First-principles data

We ran EAM (force field) on PtAgCuTa (space group Pmmm, no. 47) and found that its cell volume V is 62.66 Å³ and its number of formula units Z is 1.
When Sc₄Pt₅Ag (space group P4/mmm, no. 123) is calculated with DFT (r2SCAN), the unit cell volume is 172.7 Å³, the number of formula units Z is 1 and the volume per atom is 17.27 Å³.
We ran HSE12s on VMo2CrO6 (space group R3) and found that its volume of the unit cell (hexagonal axes, 30 atoms) is 285.1 Å³ and its volume per atom is 9.505 Å³.
We ran DFT (PBEsol) on Zn₂Pb₂SeS₃ (space group Pm, no. 6) and found that its cell volume (8 atoms) is 192.6 Å³.
When V2Pd (space group P4/nmm) is calculated with hybrid DFT (HSE06), the unit-cell volume is 81.90 Å³, the number of atoms in the cell is 6 and the volume per atom is 13.65 Å³.
We ran DFT (PBE) on Na (space group Im-3m, no. 229) and found that its cell volume (2 atoms) is 72.58 Å³.
We ran DFT (r2SCAN) on BaIr₂GaGe (space group P4/nmm, no. 129) and found that its cell volume V is 198.8 Å³, its number of formula units Z is 2 and its volume per atom is 19.88 Å³.
We ran hybrid DFT (HSE06) on HfCuSn (space group P4/nmm, no. 129) and found that its volume of the unit cell is 112.8 Å³ and its number of atoms in the cell is 6.
When 3C-SiC (space group F-43m, no. 216) is calculated with DFT (PBEsol), the unit cell volume is 82.66 Å³ and the number of atoms in the cell is 8.
We ran r2SCAN+U on K₃Mo(PO₄)₂ (space group P-3m1, no. 164) and found that its volume of the unit cell is 196.4 Å³, its number of atoms in the cell is 14 and its volume per atom is 14.03 Å³.
We ran DFT (r2SCAN) on ScZrBi (space group P4/nmm) and found that its unit-cell volume (Z = 2) is 146.7 Å³.
We ran r2SCAN+rVV10 on C₂H₂I₂ (space group P2₁/c, no. 14) and found that its cell volume (12 atoms) is 249.2 Å³ and its volume per atom is 20.77 Å³.